DFT results

DFT-r2SCAN gives ZrPt₂Zn₂ [P2₁/m] a ρλ along the worst axis of 24.2 ×10⁻¹⁶ Ω m².
DFT-r2SCAN predicts that V₄C₃ [Cmmm] has a ρλ along the worst axis of 16.3 ×10⁻¹⁶ Ω m².
DFT-r2SCAN gives Ba₂Au₄InAl₃ [P4̄m2] a ρλ along the worst axis of 30.8 ×10⁻¹⁶ Ω m².
DFT-r2SCAN predicts that Ir₂Al₈Ge [C2/m] has a ρλ along the worst axis of 23.0 ×10⁻¹⁶ Ω m².
DFT-r2SCAN gives NbV2Al2 [C2/m] a ρλ along the worst axis of 31.7 ×10⁻¹⁶ Ω m².
DFT-r2SCAN predicts that Ca₈Pt₂Bi [C2/m] has a ρλ along the worst axis of 47.2 ×10⁻¹⁶ Ω m².
DFT-r2SCAN gives YRh₄CuGa₂ [P4/mmm] a ρλ along the worst axis of 20.6 ×10⁻¹⁶ Ω m².
DFT-r2SCAN gives SrZnIn₄ [Cmcm] a ρλ along the worst axis of 20.6 ×10⁻¹⁶ Ω m².